Computed values

Ni4BaO8 [R-3m] by GW (G0W0 from HSE06) -> quasiparticle weight at the valence band maximum 0.71, QP renormalization factor Z_CBM 0.70
MoMg3N3 [Cmcm] by GW (G0W0 from HSE06) -> quasiparticle weight at the valence band maximum 0.74, QP renormalization factor Z_CBM 0.76
Sn2PtFeTa2 [I-42d] by GW (G0W0 from r²SCAN) -> quasiparticle weight at the valence band maximum 0.71, QP renormalization factor Z_CBM 0.76
X1-lanthanum oxyorthosilicate by GW (G0W0 from r²SCAN) -> quasiparticle weight at the valence band maximum 0.77, QP renormalization factor Z_CBM 0.82
U3CaK4O12 [Im-3m] by GW (G0W0 from r²SCAN) -> quasiparticle weight at the valence band maximum 0.74, QP renormalization factor Z_CBM 0.69